Ba2ZnHfS5 [Cmc21] by r2SCAN+rVV10 -> E_form -1.94 eV/atom